First-principles data

Compound, Symmetry, Functional, Remark, Result
Cd3Mg3S2Se4, P3m1, vdW-DF3-opt1, -, unit cell volume 310.3 Å³; number of formula units Z 1
CdGeP2, R3m, PET-OMat-S (machine-learned potential), -, "unit cell volume (hexagonal axes, Z = 3) 286.4 Å³; volume per atom 23.87 Å³"
In2Si2Te3S3, Cm, SevenNet-l3i5+D3(BJ) (machine-learned potential), -, conventional cell volume 517.6 Å³; number of atoms in the cell 20
Au2Al2SeTe3, "P3m1, trigonal", r²SCAN+rVV10, doubtful: it relaxed to a cell whose proportions differ from the given one's by over 8%, volume of the conventional unit cell 227.1 Å³; number of formula units Z 1
Fe7Ge3, "C2/m, monoclinic", r2SCAN meta-GGA, -, volume of the conventional unit cell (20 atoms) 250.8 Å³; volume per atom 12.54 Å³
TlLiOS, "P4/nmm, tetragonal", PBE+D3(BJ), -, cell volume V 126.6 Å³; number of atoms in the cell 8
Li4Bi2O5, P-1, r2SCAN meta-GGA, -, unit cell volume 284.0 Å³; number of atoms in the cell 22
Au3Mg, "Pm-3m, cubic", r2SCAN meta-GGA, -, unit cell volume 69.29 Å³; number of atoms in the cell 4; volume per atom 17.32 Å³
Zr5SnSb3, "Cmcm, orthorhombic", r2SCAN meta-GGA, -, conventional cell volume 801.7 Å³; number of atoms in the cell 36
IrFeZn6, "Pmm2, orthorhombic", DFT (PBEsol), not the ground state, cell volume (Z = 1) 104.9 Å³
RhPtAl2, "Cmmm, orthorhombic", SevenNet-0 (machine-learned potential), doubtful: it relaxed to a cell whose proportions differ from the given one's by over 8%, conventional cell volume 112.6 Å³; number of formula units Z 2
Mn2RuC6N6, "P-31m, trigonal", MACE-MPA-0 (machine-learned potential), -, volume of the unit cell 220.8 Å³; number of atoms in the cell 15
BaSc(BO3)2, "R-3, rhombohedral", r2SCAN meta-GGA, -, "volume of the conventional unit cell (hexagonal axes, 30 atoms) 393.0 Å³"
ScCu4In, "F-43m, cubic", WC, -, volume of the unit cell 341.1 Å³; number of formula units Z 4
Y2FeC2, "C2/m, monoclinic", MACE-MPA-0 (machine-learned potential), -, cell volume V (20 atoms) 312.1 Å³
AlS, "P63/mmc, hexagonal", r2SCAN meta-GGA, -, cell volume 181.8 Å³; number of atoms in the cell 8
SrCuZnAs2, "C2, monoclinic", PET-OMAD-S (machine-learned potential), -, unit cell volume (Z = 6) 592.7 Å³
Zn2SSe, "I-42d, tetragonal", DFT (PBEsol), -, volume of the conventional unit cell (16 atoms) 331.5 Å³
Mg2Cd2Se3Te, "Cm, monoclinic", PET-OMAD-S (machine-learned potential), -, unit-cell volume 363.3 Å³; number of atoms in the cell 16
Ta3VRu, "C2/m, monoclinic", r2SCAN meta-GGA, -, unit cell volume (20 atoms) 322.6 Å³
CsNa2LaCl6, "R3, rhombohedral", SCAN+rVV10, -, "unit cell volume (hexagonal axes, Z = 3) 877.1 Å³"
RbLiNbF6, P-31c, r2SCAN meta-GGA, -, volume of the unit cell (18 atoms) 304.4 Å³; volume per atom 16.91 Å³
AgZn2GaTe4, "I-42m, tetragonal", MACE-MPA-0 (machine-learned potential), -, unit-cell volume 492.2 Å³; number of atoms in the cell 16; volume per atom 30.76 Å³
FeAl3Si2, "Pbcn, orthorhombic", r2SCAN meta-GGA, -, volume of the conventional unit cell 341.3 Å³; number of formula units Z 4
AlIn5P2As3Sb, "Cm, monoclinic", PET-MAD-S 1.6 (machine-learned potential), -, cell volume V (Z = 2) 657.5 Å³; volume per atom 27.40 Å³
Hg2NiPoO6, R-3, r²SCAN+U, -, "unit cell volume (hexagonal axes, Z = 3) 377.4 Å³"
Fe3Co2Pd, "P4/mmm, tetragonal", EAM (force field), doubtful: it relaxed to a cell whose proportions differ from the given one's by over 8%, unit cell volume (6 atoms) 71.50 Å³; volume per atom 11.92 Å³
VSn3Se8, P2/m, rVV10, -, unit cell volume 305.6 Å³; number of atoms in the cell 12
YPd2Zn5, "C2/m, monoclinic", PET-MAD-S 1.6 (machine-learned potential), -, volume of the unit cell (Z = 2) 270.7 Å³
LaY2RhPd2Al3, "Amm2, orthorhombic", r2SCAN meta-GGA, -, unit cell volume (18 atoms) 367.6 Å³
VHfCN, "P4/mmm, tetragonal", MACE-MPA-0 (machine-learned potential), -, unit cell volume (Z = 1) 43.08 Å³; volume per atom 10.77 Å³
Zn2Ni3SnO8, "C2/m, monoclinic", r2SCAN meta-GGA, -, conventional cell volume 295.7 Å³; number of formula units Z 2; volume per atom 10.56 Å³